Calculated properties

1. Pd₂SrSi₂ (space group I4/mmm): r²SCAN T_c assuming an effective Coulomb repulsion μ* of 0.10 3.1 K, T_c assuming an effective Coulomb repulsion μ* of 0.16 1.2 K
2. Al₃Ni₂La (space group Cmcm): r²SCAN T_c assuming an effective Coulomb repulsion μ* of 0.10 0.00 K, T_c assuming an effective Coulomb repulsion μ* of 0.16 0.00 K